{"compound": "BaCa2MgO8SiSn", "space_group": "P3", "method": "r²SCAN", "cell volume [Å³]": 188.7, "number of atoms in the cell": 14}
{"compound": "Al4Cu2Li4Se16Zn7", "space_group": "I-42m", "method": "r²SCAN", "cell volume [Å³]": 1454, "number of atoms in the cell": 66}
{"compound": "Fe4GaSb", "space_group": "P-62m", "method": "r²SCAN", "cell volume (Z = 3) [Å³]": 295.6}
{"compound": "Ge8HfNb2Ti", "space_group": "C222", "method": "WC", "cell volume (24 atoms) [Å³]": 389.0, "volume per atom [Å³]": 16.21}